First-principles data

Crystal	Space group	Functional	Remark	Anisotropy factor κ_lat(max)/κ_lat(min) at T = 300 K from the BTE with the HSE06 hybrid functional	κL along the lowest-κ direction at 300 K (HSE06, BTE) [W/(m K)]	κl,avg (HSE06, T = 300 K) [W/(m K)]
rhombohedral FeCrO₃	R32	Boltzmann equation in the hybrid HSE06	without scattering by spins	1.04	17.45	17.7